Computed values

Calculations on monoclinic Zn2Ir4Ba3 (space group C2/m, monoclinic) with r²SCAN yield a plasma frequency of 2.51 eV, an RMS Fermi velocity of 3.08 ×10⁵ m/s, a ρλ of 28.1 ×10⁻¹⁶ Ω m², a minimum plasma frequency of 1.60 eV, an ω_p,max of 2.97 eV and a ρλ along the most favorable axis of 20.0 ×10⁻¹⁶ Ω m².
Calculations on tetragonal CoLa2N2 (space group I4/mmm, tetragonal) with r²SCAN yield a plasma frequency of 2.92 eV, an RMS Fermi velocity of 4.12 ×10⁵ m/s, a ρλ of 25.0 ×10⁻¹⁶ Ω m², a minimum plasma frequency of 2.12 eV, an ω_p,max of 3.25 eV and a ρλ along the most favorable axis of 20.5 ×10⁻¹⁶ Ω m².
Calculations on ScAgIn2 (space group P4/mmm) with r²SCAN yield a plasma frequency of 5.80 eV, an RMS Fermi velocity of 7.00 ×10⁵ m/s, a ρλ of 10.9 ×10⁻¹⁶ Ω m², a minimum plasma frequency of 5.52 eV, an ω_p,max of 5.94 eV and a ρλ along the most favorable axis of 10.3 ×10⁻¹⁶ Ω m².
Calculations on tetragonal BiNbZr2 (space group P4/mmm, tetragonal) with r²SCAN yield a plasma frequency of 4.05 eV, an RMS Fermi velocity of 4.85 ×10⁵ m/s, a ρλ of 15.2 ×10⁻¹⁶ Ω m², a minimum plasma frequency of 3.78 eV, an ω_p,max of 4.54 eV and a ρλ along the most favorable axis of 12.7 ×10⁻¹⁶ Ω m².
With r²SCAN, we obtain for tetragonal Ga2InZn6 (space group P4/mmm, tetragonal) a plasma frequency of 8.44 eV, an RMS Fermi velocity of 12.6 ×10⁵ m/s, a ρλ of 9.08 ×10⁻¹⁶ Ω m², a minimum plasma frequency of 8.03 eV, an ω_p,max of 8.64 eV and a ρλ along the most favorable axis of 8.80 ×10⁻¹⁶ Ω m².
With r²SCAN+U, we obtain for tetragonal NbTi15O32 (space group P-4m2, tetragonal) a plasma frequency of 1.46 eV, an RMS Fermi velocity of 3.09 ×10⁵ m/s, a ρλ of 75.2 ×10⁻¹⁶ Ω m², a minimum plasma frequency of 0.39 eV, an ω_p,max of 1.77 eV and a ρλ along the most favorable axis of 52.2 ×10⁻¹⁶ Ω m².
With r²SCAN, we obtain for tetragonal titanium diarsenide (TiAs2) (space group I4/mcm, tetragonal) a plasma frequency of 2.28 eV, an RMS Fermi velocity of 3.99 ×10⁵ m/s, a ρλ of 38.9 ×10⁻¹⁶ Ω m², a minimum plasma frequency of 1.99 eV, an ω_p,max of 2.77 eV and a ρλ along the most favorable axis of 27.3 ×10⁻¹⁶ Ω m².
Calculations on LaPtSn3 (space group Cmmm) with r²SCAN yield a plasma frequency of 3.64 eV, an RMS Fermi velocity of 7.13 ×10⁵ m/s, a ρλ of 28.2 ×10⁻¹⁶ Ω m², a minimum plasma frequency of 2.01 eV, an ω_p,max of 4.35 eV and a ρλ along the most favorable axis of 19.3 ×10⁻¹⁶ Ω m².
Calculations on YAu2Al4Si (space group P4/nmm) with r²SCAN yield a plasma frequency of 4.38 eV, an RMS Fermi velocity of 8.55 ×10⁵ m/s, a ρλ of 23.5 ×10⁻¹⁶ Ω m², a minimum plasma frequency of 3.95 eV, an ω_p,max of 4.58 eV and a ρλ along the most favorable axis of 23.1 ×10⁻¹⁶ Ω m².
Calculations on CaAuGaAl2 (space group I4mm) with r²SCAN yield a plasma frequency of 5.38 eV, an RMS Fermi velocity of 8.32 ×10⁵ m/s, a ρλ of 14.8 ×10⁻¹⁶ Ω m², a minimum plasma frequency of 5.24 eV, an ω_p,max of 5.45 eV and a ρλ along the most favorable axis of 14.7 ×10⁻¹⁶ Ω m².
Calculations on orthorhombic SnCaSb (space group Cmcm, orthorhombic) with r²SCAN+rVV10 yield a plasma frequency of 5.71 eV, an RMS Fermi velocity of 8.92 ×10⁵ m/s, a ρλ of 14.6 ×10⁻¹⁶ Ω m², a minimum plasma frequency of 5.13 eV, an ω_p,max of 6.69 eV and a ρλ along the most favorable axis of 11.3 ×10⁻¹⁶ Ω m².
With r²SCAN, we obtain for cubic PbPu3H (space group Pm-3m, cubic) a plasma frequency of 1.61 eV, an RMS Fermi velocity of 0.85 ×10⁵ m/s, a ρλ of 29.8 ×10⁻¹⁶ Ω m² and a current spin polarization of -48 %.